RuCu₂Ni [P4/mmm, No. 123] by DFT-PBE => unit-cell volume (Z = 1) 49.50 Å³, volume per atom 12.38 Å³
Ba(O2)2 [P63/mmc] by r2SCAN+rVV10 => unit cell volume 142.9 Å³, number of atoms in the cell 10, volume per atom 14.29 Å³
WTiB₂ [Pmc2₁, No. 26] by DFT-r2SCAN => cell volume V (8 atoms) 82.08 Å³
NiCoPt₅Fe₃ [Pm, No. 6] by DFT-PBEsol => cell volume V (Z = 1) 132.2 Å³
Cu₉YLa₂ [R3̄m, No. 166] by DFT-r2SCAN => unit cell volume (hexagonal axes) 587.9 Å³, number of atoms in the cell 36
AuCoTi₂ [P4/mmm, No. 123] by r2SCAN+rVV10 => cell volume (Z = 1) 59.89 Å³
TlAgNa₂F₆ [R3, No. 146] by DFT-HSE06 => unit-cell volume (hexagonal axes) 464.9 Å³, number of formula units Z 3, volume per atom 15.50 Å³
ZrHfCaBaO₆ [Pmmm, No. 47] by PET-MAD-S 1.6 (machine-learned potential) => volume of the unit cell 142.0 Å³, number of atoms in the cell 10
perovskite-type RbNbO3 [Amm2] by DFT (LDA) => conventional cell volume 129.2 Å³, number of formula units Z 2
Mn6CoGe [C2/m] by DFT-r2SCAN (remark: doubtful) => unit cell volume (Z = 2) 201.2 Å³, volume per atom 12.58 Å³
S12A7 (Sr₁₂Al₁₄O₃₃) [I4̄, No. 82] by DFT-HSE06 => unit-cell volume (118 atoms) 1869 Å³
K2MgGeS4 [I-42m] by BLYP+D3 => unit cell volume (16 atoms) 404.0 Å³